r²SCAN gives hexagonal InLaRh (P-62m) an α²F-weighted log-average phonon energy from r2SCAN of 8.5 meV, a λL (clean limit, r2SCAN) of 81 nm, a clean-limit coherence length (r2SCAN) of 76 nm, a superconducting gap variation over the Fermi surface (r2SCAN) of 25 % and a λep⟨(ħω)²⟩ with the r²SCAN functional of 80 meV².

r²SCAN predicts that monoclinic CuIO₆Sr (P2/m) has an average volume per atom of 13.8 A^3/atom.